First-principles data

| Crystal | Space group | Functional | Result |
|---|---|---|---|
| LiMgAs | P4/nmm | PBE+D3(BJ) | cell volume V (6 atoms) 99.65 Å³ |
| GaAlO3 | R3c, no. 161 | DFT-PBEsol | cell volume V (hexagonal axes) 273.4 Å³; number of atoms in the cell 30 |
| Cu(SO2)2(PF6)2 | Fdd2, no. 43 | DFT-r2SCAN | cell volume V 2251 Å³; number of atoms in the cell 168; volume per atom 13.40 Å³ |
| CsICl2 | R-3m, no. 166 | MACE-MPA-0+D3(BJ) (machine-learned potential) | cell volume V (hexagonal axes, 12 atoms) 428.6 Å³; volume per atom 35.71 Å³ |